| Compound | Space group | Theory | Remark | Total magnetic moment per formula unit [μB] |
|---|---|---|---|---|
| Cs2MoBr5I | I4mm, #107 | PBEsol | another spin order may be lower | 2.00 |